Task: estimate the r2SCAN+rVV10 result for CdMg<sub>3</sub>Po<sub>4</sub> (P-43m, #215).
Answer: unit-cell volume 293.5 Å³ and number of formula units Z 1

Task: estimate the MEAM (force field) result for Fe<sub>2</sub>Mn (C2/m, #12).
Answer: volume of the conventional unit cell 72.04 Å³ and number of atoms in the cell 6

Q: What does DFT-PBEsol give for rock-salt CrN (Fm-3m) (remark: not the ground state)?
A: The conventional cell volume (Z = 4) is 66.65 Å³.

Task: estimate the DFT-r2SCAN result for SrPdSi2 (Cmcm).
Answer: volume of the unit cell (16 atoms) 321.4 Å³

Q: What does r2SCAN+rVV10 give for BaGaPd (P4/nmm, #129)?
A: The unit cell volume is 164.3 Å³ and the number of formula units Z is 2.

Task: estimate the DFT-PBEsol result for ordered In<sub>0.25</sub>Al<sub>0.75</sub>P<sub>0.25</sub>Sb<sub>0.75</sub> (R3m, #160).
Answer: unit cell volume (hexagonal axes, 24 atoms) 678.5 Å³

Task: estimate the N12 result for Mo<sub>2</sub>Nb<sub>2</sub>RhTa (I4mm, #107).
Answer: unit cell volume 389.7 Å³ and number of formula units Z 4

Q: What does DFT-PBEsol give for Mg5La2Y (I4/mmm)?
A: The unit cell volume is 430.7 Å³ and the number of formula units Z is 2.